Simulation summary

Task: estimate the r2SCAN+rVV10, from the optical spectrum result for CO5Ti4 [C2/m].
Answer: Drude plasma energy ħω_p 2.53 eV